Computed values

[r2SCAN] MgAg2Ge in P4/mmm: mean Bader effective charge QB of Mg = 1.60 e, mean Bader effective charge QB of Ag = -0.45 e, mean Bader effective charge QB of Ge = -0.70 e
[r²SCAN+rVV10] K4HI2Cl in P2/m: mean Bader effective charge QB of K = 0.82 e, mean Bader effective charge QB of H = -0.80 e, mean Bader effective charge QB of I = -0.82 e, mean Bader effective charge QB of Cl = -0.86 e
[r2SCAN] W2Co21B6 in Fm-3m: mean Bader effective charge QB of W = 0.83 e, mean Bader effective charge QB of Co = 0.05 e, mean Bader effective charge QB of B = -0.45 e
[r²SCAN+rVV10] RuPdSb6 in C2/m: mean Bader effective charge QB of Ru = -0.50 e, mean Bader effective charge QB of Pd = -0.55 e, mean Bader effective charge QB of Sb = 0.18 e
[r2SCAN] La2YInC in P4/mmm: mean Bader effective charge QB of La = 1.35 e, mean Bader effective charge QB of Y = 1.54 e, mean Bader effective charge QB of In = -2.09 e, mean Bader effective charge QB of C = -2.15 e
[r2SCAN] CoNi in C2/m: mean Bader effective charge QB of Co = 0.12 e, mean Bader effective charge QB of Ni = -0.12 e